NbSiP (I4/mmm)
functional: r²SCAN
electric field gradient Vzz at P: 5.65 ×10²¹ V/m²
(Vxx − Vyy)/Vzz at the P site: 0.00

Eu2BN2Cl (R-3m)
functional: r²SCAN
electric field gradient Vzz at Eu: 19.6 ×10²¹ V/m²
(Vxx − Vyy)/Vzz at the Eu site: 0.00
Eu quadrupolar coupling constant CQ (absolute value): 429 MHz
Eu NQR frequency ν_NQR (highest line): 129 MHz
electric field gradient Vzz at B: -3.52 ×10²¹ V/m²
(Vxx − Vyy)/Vzz at the B site: 0.00

Mg3Bi (Pm-3m)
functional: r²SCAN
electric field gradient Vzz at Mg: -0.67 ×10²¹ V/m²
(Vxx − Vyy)/Vzz at the Mg site: 0.00
Mg quadrupolar coupling constant CQ (absolute value): 3.22 MHz
Mg NQR frequency ν_NQR (highest line): 0.966 MHz
electric field gradient Vzz at Bi: 0.00 ×10²¹ V/m²

Zr2Cu (I4/mmm)
functional: r²SCAN
electric field gradient Vzz at Zr: -0.79 ×10²¹ V/m²
(Vxx − Vyy)/Vzz at the Zr site: 0.00
Zr quadrupolar coupling constant CQ (absolute value): 3.35 MHz
Zr NQR frequency ν_NQR (highest line): 1.01 MHz
electric field gradient Vzz at Cu: -3.19 ×10²¹ V/m²
(Vxx − Vyy)/Vzz at the Cu site: 0.00

Ir2Zn5Ga (Immm)
functional: r²SCAN
electric field gradient Vzz at Ga: 20.2 ×10²¹ V/m²
(Vxx − Vyy)/Vzz at the Ga site: 0.57
Ga quadrupolar coupling constant CQ (absolute value): 83.5 MHz
Ga NQR frequency ν_NQR (highest line): 44.0 MHz

BiPd2O4 (I4_1/a)
functional: r²SCAN
electric field gradient Vzz at Bi: 16.1 ×10²¹ V/m²
(Vxx − Vyy)/Vzz at the Bi site: 0.00
Bi quadrupolar coupling constant CQ (absolute value): 164 MHz
Bi NQR frequency ν_NQR (highest line): 27.4 MHz
electric field gradient Vzz at O: -4.57 ×10²¹ V/m²
(Vxx − Vyy)/Vzz at the O site: 0.83

MnTh2Se5 (C2/c)
functional: r2SCAN+rVV10
electric field gradient Vzz at Mn: 2.10 ×10²¹ V/m²
(Vxx − Vyy)/Vzz at the Mn site: 0.36
Mn quadrupolar coupling constant CQ (absolute value): 16.8 MHz
Mn NQR frequency ν_NQR (highest line): 4.91 MHz
electric field gradient Vzz at Th: -15.7 ×10²¹ V/m²
(Vxx − Vyy)/Vzz at the Th site: 0.62

TiAlB4 (Immm)
functional: r²SCAN
electric field gradient Vzz at Ti: -1.24 ×10²¹ V/m²
(Vxx − Vyy)/Vzz at the Ti site: 0.37
Ti quadrupolar coupling constant CQ (absolute value): 7.41 MHz
Ti NQR frequency ν_NQR (highest line): 1.56 MHz
electric field gradient Vzz at Al: 1.27 ×10²¹ V/m²
(Vxx − Vyy)/Vzz at the Al site: 0.70